compound  space group  method  result
CaBeH<sub>4</sub>  Cmcm  PBE0  unit cell volume (Z = 4) 254.2 Å³
Fe5Ga3Sn2  Cmcm  r²SCAN  unit cell volume (Z = 4) 612.4 Å³
MgTiN<sub>2</sub>  R-3m  PBEsol  cell volume V (hexagonal axes) 116.1 Å³; number of formula units Z 3
Ag<sub>2</sub>YTe<sub>2</sub>F  Cmmm  PBE  volume of the unit cell 319.3 Å³; number of formula units Z 2; volume per atom 26.61 Å³
ordered ZnSn<sub>0.0625</sub>Ge<sub>0.5</sub>Si<sub>0.4375</sub>N<sub>2</sub>  P1  r²SCANh  unit cell volume 698.9 Å³; number of atoms in the cell 64
Ti<sub>2</sub>ZnAl<sub>3</sub>  Cmmm  r²SCAN  unit cell volume (12 atoms) 185.7 Å³; volume per atom 15.47 Å³
Sr<sub>2</sub>Bi<sub>2</sub>O<sub>7</sub>  Imma  PBEsol  conventional cell volume 663.2 Å³; number of formula units Z 4
ZnCu<sub>2</sub>Ag  P4/mmm  HSE12s  unit cell volume 56.67 Å³; number of formula units Z 1
Cs4RbCa3Br12  Im-3m  r²SCAN+rVV10  conventional cell volume (40 atoms) 1570 Å³
BaCu<sub>2</sub>Al<sub>3</sub>  P6/mmm  LDA  unit cell volume (6 atoms) 108.4 Å³
AlTiSe<sub>3</sub>  P2<sub>1</sub>/m  r²SCAN+rVV10  unit cell volume 229.3 Å³; number of formula units Z 2; volume per atom 22.93 Å³
UO(P2O7)  C2/m  r²SCAN+rVV10  cell volume V 602.4 Å³; number of atoms in the cell 44
parsonsite (Pb<sub>2</sub>UO<sub>2</sub>(PO<sub>4</sub>)<sub>2</sub>)  -  r²SCAN  cell volume V 465.9 Å³; number of atoms in the cell 30; volume per atom 15.53 Å³
BaCaH<sub>4</sub>  Pmn2<sub>1</sub>  PET-OMat-S (machine-learned potential)  unit cell volume 184.6 Å³; number of formula units Z 2; volume per atom 15.39 Å³
hexagonal niobium disilicide  -  vdW-DF3-opt2  conventional cell volume 131.8 Å³; number of formula units Z 3; volume per atom 14.65 Å³
NbTeS  P2/m  rev-vdW-DF2  unit-cell volume (Z = 2) 136.4 Å³
YCu<sub>2</sub>Al<sub>2</sub>  Fmmm  r²SCAN  cell volume 347.0 Å³; number of formula units Z 4; volume per atom 17.35 Å³
Ag2ScRuO5  No. 1  r²SCAN  volume of the conventional unit cell (54 atoms) 716.0 Å³
cobalt  Im-3m  PBE  cell volume 22.10 Å³; number of atoms in the cell 2
RbCuF<sub>6</sub>  R-3  r²SCAN+rVV10  unit cell volume (hexagonal axes, Z = 3) 332.2 Å³
ordered Hg<sub>0.2</sub>Mg<sub>0.8</sub>S<sub>0.2</sub>Se<sub>0.8</sub>  R3m  r²SCAN  cell volume V (hexagonal axes, 30 atoms) 783.4 Å³
pyrite-type silicon diphosphide  -  SevenNet-0 (machine-learned potential)  volume of the conventional unit cell (Z = 4) 189.1 Å³
ordered Mg<sub>0.5</sub>Zn<sub>0.5</sub>O  R-3m  PET-MAD-S 1.6 (machine-learned potential)  unit-cell volume (hexagonal axes) 114.4 Å³; number of atoms in the cell 12
yttrium oxide  R-3c  PBE  cell volume (hexagonal axes) 443.4 Å³; number of formula units Z 6